Hf3ZnC2 (P-3m1) by PBE => unit cell volume 90.60 Å³, number of atoms in the cell 6, volume per atom 15.10 Å³
YRu6P4 (P-6m2) by AM05 => unit cell volume (Z = 1) 149.8 Å³, volume per atom 13.62 Å³
Li2Mo2O5(SeO3)2 (Pmn21) by HSE06 => unit cell volume (204 atoms) 2703 Å³
RbKCu2H4 (F-43m) by AM05 => unit cell volume 453.6 Å³, number of formula units Z 4
CaLaAgCd (P4mm) by r2SCAN => unit cell volume 110.9 Å³, number of formula units Z 1
BiGeS4 (P-3) by r²SCAN+rVV10 => unit cell volume 1686 Å³, number of atoms in the cell 72, volume per atom 23.42 Å³
Ni5Rh4 (I4/mmm) by PBEsol => unit cell volume (Z = 2) 214.7 Å³, volume per atom 11.93 Å³
Sc2GeSiO7 (Cm) by SevenNet-l3i5 (machine-learned potential) => unit cell volume 271.2 Å³, number of formula units Z 2
Y2TaNbO8 (Immm) by PET-OMat-S (machine-learned potential) => unit cell volume 326.2 Å³, number of atoms in the cell 24
Sr2TiBiSe6 (P4/mmm) by PBE => unit cell volume 298.0 Å³, number of formula units Z 1
Cu2ZrBi2 (P-3m1) by WC => unit cell volume 113.0 Å³, number of atoms in the cell 5
Cs6AgAuO2 (P-6m2) by HSE06 => unit cell volume (Z = 1) 423.8 Å³
TiPdGe (P4/nmm) by r2SCAN => unit cell volume 95.64 Å³, number of atoms in the cell 6
Bi8Se3P (P3m1) by rVV10 => unit cell volume 380.5 Å³, number of atoms in the cell 12
Al6Si5 (R-3c) by WC => unit cell volume (hexagonal axes) 1262 Å³, number of formula units Z 6
Ni3Mo2O8(TeO3) (C2/m) by r2SCAN => unit cell volume (68 atoms) 815.3 Å³